1. ordered Hg0.5Cd0.5S (I-42d), temp. 300 K: r²SCAN+rVV10 frequency below which heat is carried in 100 nm grains (50%) 58 cm-1, frequency below which heat is carried in 100 nm grains (90%) 117 cm-1